Simulation summary

strontium aluminum phosphide Sr3Al2P4 (space group C2/c), praseodymium dopant on a strontium site, Wyckoff site 4e at 0, 0.1, 0.25, growth conditions giving the lowest defect formation energy by r2SCAN with HSE06 band edges (remark: further charges may be stable) -> defect formation energy ΔHD,q (q = +1, EF = EV) -0.73 eV, defect formation energy ΔHD,q (q = 0, EF = EV) 0.93 eV, defect formation energy ΔHD,q (q = -1, EF = EV) 3.13 eV, defect formation energy ΔHD,q (q = -2, EF = EV) 5.60 eV
kesterite Ag2SnTe4Zn, missing tellurium atom, Δμ at the growth limit of lowest defect ΔHf by r2SCAN+rVV10 with HSE06 band edges (remark: further charges may be stable) -> defect formation energy ΔHD,q (q = 0, EF = EV) 1.65 eV
high-temperature monoclinic BiO4P, oxygen self-interstitial, Δμ at the growth limit of lowest defect ΔHf by r2SCAN with HSE06 band edges (remark: further charges may be stable) -> defect formation energy ΔHD,q (q = +1, EF = EV) 2.31 eV, defect formation energy ΔHD,q (q = 0, EF = EV) 3.18 eV, defect formation energy ΔHD,q (q = -1, EF = EV) 5.71 eV, defect formation energy ΔHD,q (q = -2, EF = EV) 7.82 eV
scandium tungsten nitride ScWN3 (space group P2_1/m), magnesium dopant on a scandium site, in equilibrium with the host's decomposition products by r2SCAN with HSE06 band edges (remark: further charges may be stable) -> defect formation energy ΔHD,q (q = +1, EF = EV) 3.56 eV, defect formation energy ΔHD,q (q = 0, EF = EV) 2.77 eV, defect formation energy ΔHD,q (q = -1, EF = EV) 3.13 eV